Calculated properties

Crystal & Space group & Functional & Calculated least direct gap [eV] & Density [g/cm³] & Energy above competing phases [meV/atom] \\
\hline
MgGeTeO6 & P4_2nm & HSEsol & 3.38 & 5.90 & 5 \\